Formula, Symmetry, Functional, "Unit cell volume (hexagonal axes, 6 atoms) [Å³]"
PdCu, R-3m, r²SCAN, 79.36